compound; space group; method; remark; result
YLuW2N6; C2/c; r²SCAN; -; unit cell volume (40 atoms) 611.9 Å³
monoclinic SnPbS4; P21/c; HSE06; -; "cell volume V (Z = 2) 324.8 Å³; volume per atom 27.07 Å³"
monoclinic Dy2MgSiO6; P21/c; r²SCAN; -; "cell volume 205.8 Å³; number of formula units Z 2"
trigonal TlEu2Br6; P-31m; r2SCAN+rVV10; -; "cell volume V 336.1 Å³; number of formula units Z 1"
tetragonal SiO2 (silicon dioxide); I-42d; PET-OMAD-S+D3(BJ) (machine-learned potential); -; volume of the conventional unit cell (Z = 4) 173.4 Å³
pyrochlore cerium zirconate; -; r2SCAN+U; -; "volume of the unit cell 1244 Å³; number of formula units Z 8"
orthorhombic LiCo2O4; Imma; PET-OMat-S (machine-learned potential); not the ground state; "unit cell volume 264.4 Å³; number of formula units Z 4"
orthorhombic Ni3Au3Sn2; Pmm2; MACE-MPA-0 (machine-learned potential); -; "cell volume 131.5 Å³; number of formula units Z 1; volume per atom 16.44 Å³"